compound & symmetry & case & method & calculated band gap [eV] \\
\hline
CdCs2O4Si & No. 20 & - & HSE06 & 4.48 \\
CaGeHfO5 & No. 15 & +2% equibiaxial strain in (001) & RS-DDH+SOC & 6.45 \\
Sn3Si2GeN8 & Cm & at 5 GPa & DD-RSH-CAM & 2.93 \\
GePdTi & No. 62 & - & HSE06 & 0.00 \\
SnPtTe4 & C2/m & - & r²SCAN+rVV10 & 0.00 \\
K2LiO4P & No. 12 & - & HSE06 & 6.77 \\
BaCeIO2 & No. 63 & - & HSE06 & 2.56 \\
Na2Pb2S6U & No. 12 & - & HSE06 & 1.89 \\
RhTeZn & No. 216 & - & LDA & 0.00 \\
YCrCl6 & C2 & - & r²SCAN+U+rVV10 & 2.79 \\
Ca2PdRh3Sn4 & No. 115 & - & r²SCAN & 0.00 \\
ZnCoCm2O6 & No. 148 & - & HSE06 & 2.67 \\